According to r2SCAN+rVV10, Rb3InSb2 (rubidium indium antimonide) in Ibam has a convex hull distance ΔE_hull of 0.0 meV per atom, a cohesive energy per atom of 2.35 eV per atom, a ρ_calc of 4.01 g/cm³ and a formation energy per atom including spin-orbit coupling of -0.563 eV per atom. According to derived from AMSET without the carriers' screening of phonons (r2SCAN's bands fitted to HSE06's, with spin-orbit coupling), and from the phonons' Boltzmann equation (r2SCAN+rVV10), Cu2InGaTe4 (copper indium gallium telluride) in I-4 has a p-type zT_max at 600 K with κ_lat extrapolated from 300 K of 0.338. At the r2SCAN level, U(BH4)3 in Fm-3c shows a valence band effective density of states N_v at 300 K of 1e+21 cm^-3 and an energy separation to the next valence band of the same spin of 0.00 eV. At the r2SCAN+U level, ZnMnCr2O6 (zinc manganese chromium oxide) in R3 (calculated at 300 K) shows a 50% thermal conductivity accumulation frequency of 78 1/cm and a 90% thermal conductivity accumulation frequency of 225 1/cm. According to r2SCAN, Nd2WO6 (neodymium tungsten oxide) in P212121 (remark: 4f levels left out) has a convex hull distance ΔE_hull of 0.0 meV per atom, a ρ_calc of 7.36 g/cm³ and a formation energy per atom including spin-orbit coupling of -3.203 eV per atom. When Nd2WO6 (C2/c) is measured, the formation enthalpy is -2831 kJ/mol, or -3.26 eV/atom. When Nd2WO6 (monoclinic, scheelite-related, C2/c) is measured, the density is 7.55 g/cm³ (single crystal, X-ray density, X-ray diffraction). According to PBEsol, the (1 1 2) face of Cr2P (chromium phosphide) in Pnma has a work function of 4.4 eV. At the WC level, SrAg6Si2 (strontium silver silicide) in P4/mmm (cell parameters taken from CaAg6Si2) shows an electronic DOS in a window of about ±0.2 eV centered on the Fermi energy of 0.299 states/eV per atom. At the r2SCAN+rVV10 with HSE06 band edges level, F on S's site in InS in R3m (site 3a at 0 0 0.29, in the growth that favours it most) (remark: further charges may be stable) shows an E_form (E_F at midgap) of 0.89 eV.